First-principles data

According to DFT-r2SCAN, Ag2Ba3In (space group P4/mmm) has a formation energy relative to the convex hull of 39 meV atom⁻¹, an atomisation energy per atom of 2.71 eV atom⁻¹, an electronic density of states at the Fermi level N(EF) of 0.72 per eV per atom, a bare Sommerfeld coefficient of 10.26 mJ/(mol K²) and a ρ of 5.79 g/cm³.